At the DFT-HSE06 level, β-Li3N (space group P63/mmc) (+3% shear strain between [11-20] and [1-100]) shows a computed smallest direct gap of 3.365 eV, a hole mass (harmonic mean over directions) of 1.065 m_e, an energy relative to the unstrained cell of 1.137 meV/atom and a shear stress of 1.363 GPa.